SrIn2H2 (space group P-3m1) by HSE06 → computed VBM–CBM gap 0.0 eV
SnTa3Te6 (space group P63/mcm) by r2SCAN+rVV10 → ε2^inter(0.5 eV) 4.3, ε2^inter(0.75 eV) 1.6, ε2^inter(1 eV) 1.1, ε2^inter(1.25 eV) 3.2, ε2^inter(1.5 eV) 12, ε2^inter(2 eV) 10
orthorhombic Mn₃Mg₂O₈ (space group Pmn2₁) by HSE06 → computed VBM–CBM gap 3.5 eV
baddeleyite-type HfO₂, complex of a N substitutional on O and a C substitutional on O (N(O)–C(O)) by HSE06 (remark: a level of C_O–N_O may be missing) → spin magnetic moment in the +3 charge state 0 Bohr magnetons, spin magnetic moment in the +2 charge state 1 Bohr magnetons, spin magnetic moment in the +1 charge state 0 Bohr magnetons, spin magnetic moment in the -3 charge state 0 Bohr magnetons